Computed values

Crystal  Symmetry  System  Method  Remark  Result
rhombohedral Sb2Te3  R-3m  Cr interstitial defect (Cr_i)  r2SCAN+rVV10 with HSE06 band edges  further charges may be stable  unpaired electrons (charge +1) 5
hexagonal B4HfY  P6/mmm  superlattice period 2 + 2  SCAN  -  density of states within about 0.4 eV of the Fermi level 0.210 states/eV per atom
chalcopyrite CdSnP2  I-42d  Sm on Cd's site  r2SCAN+rVV10 with HSE06 band edges  further charges may be stable; 4f levels left out  transition level above valence band (+1/0) 1.19 eV; transition level below conduction band (+1/0) 0.01 eV
tetragonal LaRh4Sn6  I-42m  -  r²SCAN  -  field gradient Vzz (La) 17.1 ×10²¹ V/m²; field gradient's asymmetry (La) 0.00; quadrupole coupling size (La) 85.0 MHz; highest NQR line (La) 18.2 MHz; field gradient Vzz (Rh) -4.25 ×10²¹ V/m²; field gradient's asymmetry (Rh) 0.00
trigonal GaO3Si  P-31m  temperature: 600 K  r²SCAN  -  lattice thermal conductivity (a) 20 W/(m K); lattice thermal conductivity (b) 20 W/(m K); lattice thermal conductivity (c) 12 W/(m K)
orthorhombic perovskite-type YAlO3(001)–Pt(111) interface  -  -  r2SCAN+rVV10  -  spacing 1.95 Å
15R-CSi  R3m  Si self-interstitial (Si_i), at the chemical potential limit most favorable to the defect  r2SCAN with HSE06 band edges  further charges may be stable  formation energy with Fermi level in mid gap 7.77 eV
K3Ag2F7  Ccce  -  HSE  -  theoretical band gap 0.00 eV
triclinic Cl14Sn2W3  P1  -  r2SCAN+U+rVV10  -  magnetic moment 0.00 μB per atom
inverse Heusler CoMn2Si  F-43m  -  r2SCAN with spin–orbit coupling  -  orbital moments (spins along a, Co) 0.035 μB
Y2MnRuSi2  P-4m2  -  r²SCAN  -  electrons per atom (filled shells, Si 3p) 3.1; band centre from the Fermi level (filled shells, Si 3p) -2.96 eV
Ca2RuSbO6  P21/c  -  r²SCAN  -  bulk over shear modulus 2.31; longitudinal sound speed 6.99 km/s; transverse sound speed 3.66 km/s; mean sound speed 4.09 km/s; Debye temperature 535 K; minimum lattice thermal conductivity 1.5 W/(m K)